Calculations on rhombohedral Bi2S2Te in #160 with PET-OMAD-S+D3(BJ) (machine-learned potential) yield a conventional cell volume (hexagonal axes, 15 atoms) of 393.6 Å³. Calculations on monoclinic PbAl2Br8 in #12 with r2SCAN+rVV10 yield a conventional cell volume (Z = 2) of 749.5 Å³ and a volume per atom of 34.07 Å³. With SG4, we obtain for CuCd in Pnma a conventional cell volume (8 atoms) of 124.6 Å³ and a volume per atom of 15.58 Å³. With DFT (r2SCAN), we obtain for trigonal Mg3Ti2N4 in #164 a conventional cell volume of 99.18 Å³ and a number of atoms in the cell of 9. With DFT (PBEsol), we obtain for tetragonal CaCo2Ge2 in #139 a conventional cell volume of 156.6 Å³, a number of atoms in the cell of 10 and a volume per atom of 15.66 Å³. Calculations on tetragonal AgCu2GeS4 in #121 with DFT (r2SCAN) yield a conventional cell volume of 308.8 Å³, a number of atoms in the cell of 16 and a volume per atom of 19.30 Å³. Calculations on trigonal barium manganese tantalate in #164 with PBE+U yield a conventional cell volume of 216.0 Å³, a number of atoms in the cell of 15 and a volume per atom of 14.40 Å³. With r2SCAN+rVV10, we obtain for CsRbPtP2 in Cmcm a conventional cell volume (20 atoms) of 583.6 Å³ and a volume per atom of 29.18 Å³.